Task: estimate the r2SCAN shifted to the HSE06 gap result for MgO4Tl2 (Imma, no. 74).
Answer: computed absorption onset relative to the band gap 0.07 eV, photon energy at which the direct absorption coefficient reaches 10 μm⁻¹ 2.22 eV, α_dir(589 nm) 9.1 per μm and theoretical maximum power conversion efficiency of a 0.5 μm thick solar cell from direct absorption 23.8 %

Q: What does r2SCAN shifted to the HSE06 gap give for AgCuF6Fr2 (I4/mmm, no. 139)?
A: The computed absorption onset relative to the band gap is 0.24 eV, the photon energy at which the direct absorption coefficient reaches 10 μm⁻¹ is 2.13 eV and the theoretical maximum power conversion efficiency of a 0.5 μm thick solar cell from direct absorption is 18.1 %.

Q: What does r2SCAN shifted to the HSE06 gap give for O3SbSr (P2_1/c, no. 14)?
A: The computed absorption onset relative to the band gap is 0.86 eV, the photon energy at which the direct absorption coefficient reaches 10 μm⁻¹ is 2.93 eV, the α_dir(589 nm) is 0.00 per μm and the theoretical maximum power conversion efficiency of a 0.5 μm thick solar cell from direct absorption is 4.0 %.

Task: estimate the r2SCAN+rVV10 shifted to the HSE06 gap result for Hf2S7Sb2 (Imm2, no. 44).
Answer: computed absorption onset relative to the band gap 0.07 eV, photon energy at which the direct absorption coefficient reaches 10 μm⁻¹ 2.40 eV, α_dir(589 nm) 3.1 per μm and theoretical maximum power conversion efficiency of a 0.5 μm thick solar cell from direct absorption 25.4 %